Q: What does r2SCAN meta-GGA give for BiLaS (space group P4/nmm, tetragonal)?
A: The unit-cell volume (6 atoms) is 169.0 Å³ and the volume per atom is 28.16 Å³.

Q: What does r2SCAN meta-GGA give for Fe5MnV6 (space group Immm, orthorhombic)?
A: The conventional cell volume (Z = 2) is 309.4 Å³.

Task: estimate the r2SCAN+rVV10 result for indium sulfide (space group Pbcn, orthorhombic).
Answer: unit cell volume (Z = 4) 427.4 Å³

Q: What does DFT-LDA give for Mg2STe (space group P3m1, trigonal)?
A: The unit cell volume is 106.6 Å³ and the number of formula units Z is 1.

Task: estimate the DFT (PBE) result for GaIn2P4Y (space group Pmm2, orthorhombic).
Answer: unit cell volume 167.8 Å³ and number of formula units Z 1

Q: What does DFT-LDA give for KO3RbSn2 (space group R-3m, rhombohedral)?
A: The unit-cell volume (hexagonal axes, Z = 3) is 435.8 Å³.

Task: estimate the DFT (PBEsol) result for Hf2Rh3Y (space group P4/mmm, tetragonal).
Answer: conventional cell volume 107.1 Å³ and number of formula units Z 1

Q: What does r2SCAN meta-GGA give for BaF6Zn2 (space group P-31m, trigonal)?
A: The cell volume is 139.0 Å³ and the number of formula units Z is 1.